Ni2SeO (space group #69) was studied in HSE06 (remark: doubtful: the cell and its end members may not have kept one structure), where its energy of mixing ΔE_mix (reference states: NiO and NiSe, both in space group P42/mmc) equals 343.6 meV atom⁻¹.